First-principles data

Compound & Space group & Case & Theory & Remark & Result \\
\hline
InAl3N4 & P3m1 & at 4 GPa & hybrid DFT (HSE06) & - & calculated smallest direct gap 2.650 eV \\
IrNi3Hf2Si4 & P-4m2 & - & DFT (r2SCAN) & - & field gradient Vzz (Hf) 11.0 ×10²¹ V/m²; quadrupole coupling size (Hf) 893 MHz; highest NQR line (Hf) 191 MHz \\
AuTbGe & P6_3mc & - & r²SCAN + spin-orbit coupling & The undoped crystal's own electrons and holes change the coefficient by 10 μV/K or more up to 10²⁰ per cm³ at 300 K, up to 10²⁰ at 600 K and up to 10²⁰ at 900 K, and the second set's often at heavier doping and lower temperature too. Those values, of which some even have their sign reversed, hang on the overlap, and on giving electrons and holes the same relaxation time. r2SCAN can close a real gap. In the DFT code and without spin-orbit coupling, HSE06 gives these bands no gap & undoped conductivity over relaxation time (a, 300 K) 35 ×10¹⁸ per Ω m s; undoped conductivity over relaxation time (a, 600 K) 40 ×10¹⁸ per Ω m s; undoped conductivity over relaxation time (a, 900 K) 47 ×10¹⁸ per Ω m s; undoped conductivity over relaxation time (c, 300 K) 12 ×10¹⁸ per Ω m s; undoped conductivity over relaxation time (c, 600 K) 16 ×10¹⁸ per Ω m s; undoped conductivity over relaxation time (c, 900 K) 22 ×10¹⁸ per Ω m s \\
cubic double perovskite lead magnesium tungstate & - & - & hybrid DFT (HSE06) & - & calculated least direct gap 3.83 eV; calculated band gap with spin-orbit coupling 3.42 eV; calculated least direct gap with spin-orbit coupling 3.42 eV \\
FeMoV6 & P4/mmm & Fe_V[0] (site 2 of 3), 32 atoms/cell & hybrid DFT (HSE06) & - & density of states within about 0.4 eV of the Fermi level 0.694 states/eV per atom \\
Co3Ni2Pt2 & C2/m & - & DFT (r2SCAN) & - & field gradient Vzz (Ni) -0.65 ×10²¹ V/m²; quadrupole coupling size (Ni) 2.56 MHz; highest NQR line (Ni) 1.47 MHz \\
cubic Cu3VS4(100)/orthorhombic SrBi2Ta2O9(100) interface & - & - & r²SCAN+rVV10 & - & shortest distance across 2.02 Å \\
ReMoTaCsTe3 & P2_1/m & - & DFT (r2SCAN) & - & shear modulus 15 GPa; Young's modulus 38 GPa \\
YBSe3 & P2_1/c & - & DFT (r2SCAN) & - & electron density of states mass 1.6 m_e; effective density of conduction states at 300 K 4.9e+19 per cm³; distance to the next conduction band 0.00 eV; hole mass 1.2 m_e; hole density of states mass 2.2 m_e; effective density of valence states at 300 K 8.4e+19 per cm³ \\
K0.5Na0.5TaO3/K0.5Ag0.5Ta0.25Nb0.75O3 on K0.5Na0.5TaO3(001) & - & - & a dielectric-dependent hybrid + spin-orbit coupling & this method failed a lab check: barrier for electrons & electron barrier from the first layer into the second -0.680 eV \\
Pd2Au6Sn & P42/mnm & - & DFT (r2SCAN) & - & nearest neighbours (Pd–Sn) 2.69 Å; nearest neighbours (Au–Au) 2.84 Å \\
WRh3O8 & Immm & - & DFT (r2SCAN) & the magnetic order is undecided & largest atomic moment 0.24 μB; magnetisation 0.00 T; size of the spin polarisation at Fermi level 0.00 %; lead of parallel spins over the best other order -4 meV per magnetic atom \\